According to r²SCAN+SOC, tetragonal Rh2VAl [I4/mmm, no. 139] has an orbital magnetic moment of vanadium with spins along the a axis of 0.002 μ_B.
According to r2SCAN, hexagonal Ag3In4 [P6/mmm, no. 191] has a R(450 nm) of 82 %, a R(550 nm) of 82 %, a R(633 nm) of 85 % and a R(650 nm) of 85 %.
At the r²SCAN+U and HSE06 level, ScCrAsO6 [P42nm] (remark: has imaginary modes) shows a clamped-ion dielectric permittivity ε(∞) of 5.62, a refraction index of 2.37, a birefringence of 0.013, a normal-incidence reflectance below the band gap of 0.165, an electronic part of the polarisability (α_el) of 13.2 Å³ per formula unit and a highest polar longitudinal optical phonon frequency of 831 cm⁻¹.
At the r2SCAN level, cubic Au6BBi2 [Fm-3m, no. 225] shows a formation energy from the elements of 0.2 eV per atom.